Simulation summary

* CaAu2S2 (I41/amd): r²SCAN+SOC valence spin splitting 0.00 meV, valence spin splitting coefficient α 0.00 eV Å, conduction spin splitting 0.00 meV, conduction spin splitting coefficient α 0.00 eV Å
* YGe on top of InAlP2 (110): r²SCAN with HSE06 band edges (remark: this method failed its lab check) electron barrier 0.60 eV, hole barrier 1.63 eV
* LiTl2NbS4 (Fddd): r²SCAN+rVV10 energy above hull 47 meV/atom, cohesive energy 4.10 eV/atom, density 4.99 g/cm³, formation energy with spin-orbit coupling -0.879 eV/atom
* Hf6RuSi2 (P-62m): DFT-r2SCAN states at the Fermi level per eV per atom of its element (Hf 5d) 1.08, states at the Fermi level per eV per atom of its element (Ru 4d) 0.84, states at the Fermi level per eV per atom of its element (Si 3p) 0.22
* ordered In0.125Ga0.875As (F-43m), antisite In on the Ga sublattice, 4b position, fractional coordinates 0.5, 0.5, 0.5, optimal growth conditions for forming the defect: r²SCAN with HSE06 band edges formation energy with Fermi level in mid gap 0.04 eV
* AgCu3O2 (R-3m): DFT-HSE06 theoretical least direct gap 1.97 eV, theoretical band gap with spin-orbit coupling 1.89 eV
* Y2MgSn2 (Immm): DFT-r2SCAN unscreened plasma energy of free electrons 3.73 eV, least unscreened plasma energy over polarisations 2.44 eV, lowest plasmon 13.17 eV, sunlight absorbed by an opaque piece 51 %, daylight through a 10 nm film 28 %, width of hyperbolic range 0.00 eV
* TaZnAl2 (I-4m2): DFT-HSE06 lowest optical phonon at the zone centre (negative if imaginary) 137.8 cm⁻¹
* BaMgIrIn2 (P4/mmm): DFT-r2SCAN colour CIELAB (L*) 74, colour CIELAB (a*) -1, colour CIELAB (b*) -3, colour CIELAB (C*) 3
* Rb2CePuS4 (P2/m): r²SCAN+rVV10 electron density of states mass 7.1 m_e, effective density of conduction states at 300 K 4.8e+20 per cm³, distance to the next conduction band of its spin 0.00 eV, distance to the conduction bottom of the other spin 0.62 eV, hole density of states mass 15 m_e, effective density of valence states at 300 K 1.4e+21 per cm³
* K2PdTe (Cmcm), temperature: 300: Boltzmann equation in r²SCAN mean width of the phonons, as a share of their frequency, at 300 K by the Boltzmann equation in r2SCAN 11.30 %
* interface of InAlN (In content 25%) with gallium nitride grown on GaN(0001): HSE06+SOC theoretical first layer's gap 3.57 eV, theoretical second layer's gap 3.22 eV
* La2CuAl (Pmm2): DFT-HSE06 theoretical band gap 0.0 eV
* HgAs2 (I4122): DFT-r2SCAN net magnetic moment 0.0 μB/atom
* C12H9CdN3O4 (P-1): r²SCAN+rVV10 electron density of states mass 6.4 m_e, effective density of conduction states at 300 K 4e+20 per cm³, distance to the next conduction band 0.10 eV, hole mass 18 m_e, hole density of states mass 13 m_e, effective density of valence states at 300 K 1.1e+21 per cm³
* silver subfluoride (01-11) [P-3m1]/Ba2ZnSb2 (110) [Ibam] stack: r²SCAN+rVV10 with HSE06 band edges (remark: this method failed a lab check: a barrier's change between two metals on one substrate) electron barrier 0.476 eV, hole barrier 0.140 eV